{"formula": "orthorhombic Y2RhIr4B4", "sg": "Fmmm, #69", "xc": "r2SCAN", "unit cell volume [Å³]": 602.8, "number of atoms in the cell": 44, "volume per atom [Å³]": 13.70}
{"formula": "orthorhombic NiIn2", "sg": "Cmcm, #63", "xc": "r2SCAN", "unit-cell volume [Å³]": 232.0, "number of atoms in the cell": 12}
{"formula": "tetragonal TiV3Fe4", "sg": "P4/mmm, #123", "xc": "r2SCAN", "conventional cell volume (8 atoms) [Å³]": 103.2, "volume per atom [Å³]": 12.90}
{"formula": "tetragonal Ba2AlSbO6", "sg": "P4/mmm, #123", "xc": "PBEsol", "unit-cell volume (10 atoms) [Å³]": 127.4, "volume per atom [Å³]": 12.74}
{"formula": "rhombohedral Sb8Te9", "sg": "R-3m, #166", "xc": "rev-vdW-DF2", "volume of the unit cell (hexagonal axes) [Å³]": 1659, "number of formula units Z": 3}
{"formula": "orthorhombic NbOS", "sg": "Cmmm, #65", "xc": "SevenNet-0 (machine-learned potential)", "conventional cell volume [Å³]": 189.3, "number of formula units Z": 4}
{"formula": "monoclinic Bi2GaSbTe6", "sg": "Pm, #6", "xc": "r²SCAN+rVV10", "unit cell volume [Å³]": 326.3, "number of atoms in the cell": 10}
{"formula": "monoclinic Fe2Co3Ga", "sg": "C2/m, #12", "xc": "HSE06", "unit cell volume (12 atoms) [Å³]": 146.3}
{"formula": "SrAgSnTe3", "sg": "P21/m", "xc": "r²SCAN+rVV10", "unit cell volume [Å³]": 371.9, "number of formula units Z": 2}
{"formula": "orthorhombic GeSi11", "sg": "C222, #21", "xc": "GFN1-xTB (tight binding)", "unit cell volume [Å³]": 407.1, "number of formula units Z": 2, "volume per atom [Å³]": 16.96}
{"formula": "trigonal YTi2N3", "sg": "P-3m1, #164", "xc": "r2SCAN", "conventional cell volume (Z = 1) [Å³]": 65.57}
{"formula": "Al2PBi", "sg": "I-42d", "xc": "r2SCAN", "cell volume V (Z = 4) [Å³]": 408.0}